When valence-band holes in CaCO3-IIIb in No. 2 is calculated with r2SCAN with spin–orbit coupling, the maximum PF/τ at room temperature is 12 ×10¹⁰ W/(m K² s), the maximum PF/τ at 600 K is 15 ×10¹⁰ W/(m K² s) and the maximum PF/τ at 900 K is 15 ×10¹⁰ W/(m K² s).
We ran r2SCAN+rVV10 on OsPt3Sb3As3Te2 in P21 and found that its calculated density is 10.79 g/cm³, its formation energy with respect to competing phases is 49 meV/atom and its cohesive energy is 4.52 eV per atom.
We ran r2SCAN+U on LiCuP3O9 in No. 2 and found that its E_form is -2.25 eV per atom.
We ran r2SCAN on MgZnW2N4 in P-3m1 and found that its B0 is 284 GPa.